Calculated properties

Crystal	Space group	Theory	Volume of the unit cell (5 atoms) [Å³]
Sb2S3	P-3m1	r2SCAN+D3(BJ)	122.4